## Mn2CoSi in I4/mmm
r2SCAN meta-GGA results
net magnetization: 0.75 μ_B/atom

## Fe1 Ir2 Zn1 in P4/mmm, (001) plane strained biaxially by +3%, remaining dimensions unchanged
TPSS results
net magnetization: 0.00 μ_B/atom

## LiBiO3 in Pccn
r²SCAN0 results
net magnetization: 0.00 μ_B/atom

## Fe1 Mn1 O12 P4 in C2/c
r²SCAN+U results
net magnetization: 0.00 μ_B/atom

## α-NF$_{3}$
r²SCAN+rVV10 results
net magnetization: 0.00 μ_B/atom

## Al1 S1 in P6$_{3}$/mmc
HSE06 hybrid DFT results
net magnetization: 0.00 μ_B/atom

## Br2 O6 Sr1 in P2$_{1}$
r2SCAN meta-GGA results
net magnetization: 0.00 μ_B/atom

## Mn1 Sb3 Ti5 in P6$_{3}$/mcm
r2SCAN meta-GGA results
net magnetization: 0.12 μ_B/atom

## Ni2Pd8Zn in C2/m
r2SCAN meta-GGA results
net magnetization: 0.35 μ_B/atom

## Cu1 Na2 O2 in Cmc2$_{1}$
r2SCAN meta-GGA results
net magnetization: 0.00 μ_B/atom

## Mn2 Nb1 Zr1 in P4/mmm
r2SCAN meta-GGA results
net magnetization: 0.79 μ_B/atom

## NiV2S4 in C2/m, on the lattice of NiAl2S4
MGGAC results
remark: doubtful: the cells may be in different spin or electronic states, so their differences needn't come from the stated change
net magnetization: 0.57 μ_B/atom

## Sr2La3Nb3O14 in P21
r2SCAN meta-GGA results
net magnetization: 0.00 μ_B/atom

## CrPaSi2O8 in I-4m2
r²SCAN+U results
net magnetization: 0.00 μ_B/atom

## K3BiPu2O9 in C2
r²SCAN+U results
net magnetization: 0.00 μ_B/atom

## As6 Cr7 Fe1 S2 Ti2 in P$\bar{1}$
DFT (PBEsol) results
remark: the magnetic order is undecided
net magnetization: 0.09 μ_B/atom

## Dy4 Pb1 Te3 in Cmmm
r²SCAN+rVV10 results
remark: 4f moments left out
net magnetization: 0.00 μ_B/atom

## Ba3FeTiN4 in Pnna
r2SCAN meta-GGA results
remark: the magnetic order is undecided
net magnetization: 0.44 μ_B/atom

## Ag1 Cu1 Hg1 Sn1 Te4 in I$\bar{4}$
r²SCAN+rVV10 results
net magnetization: 0.00 μ_B/atom

## V5MnFe4 in P4/mmm
DFT (PBEsol) results
net magnetization: 0.29 μ_B/atom

## Al1 Mg2 Sc1 in Pmmm
r2SCAN meta-GGA results
net magnetization: 0.00 μ_B/atom

## Ca2 Cu1 Fe2 O7 Sr1 in P4/mmm
r²SCAN+U results
net magnetization: 0.00 μ_B/atom

## C3 Hg2 Ti5 in R$\bar{3}$m
r2SCAN meta-GGA results
net magnetization: 0.00 μ_B/atom

## Hf5 Sn3 Zn1 in P6$_{3}$/mcm
r2SCAN meta-GGA results
net magnetization: 0.00 μ_B/atom

## Mn1 O4 W1 in C2/c
r²SCAN+U+rVV10 results
net magnetization: 0.00 μ_B/atom

## C1 Cr1 N1 Zr1 in R3m
HSE06 hybrid DFT results
remark: not the ground state
net magnetization: 0.73 μ_B/atom

## CuSbF6 in R-3
r2SCAN meta-GGA results
net magnetization: 0.00 μ_B/atom

## HfTi3Nb in P-1
r2SCAN meta-GGA results
net magnetization: 0.00 μ_B/atom

## Ni1 Ta1 in P4/mmm, lattice parameters set to TaPt values
r2SCAN meta-GGA results
net magnetization: 0.15 μ_B/atom

## TiO(SO4) in P212121
r2SCAN meta-GGA results
net magnetization: 0.00 μ_B/atom

## Al16 Mg1 Pb7 Te32 in I422
HSEsol results
net magnetization: 0.00 μ_B/atom

## Ag6 Au2 Pd3 in P$\bar{1}$
r2SCAN meta-GGA results
net magnetization: 0.00 μ_B/atom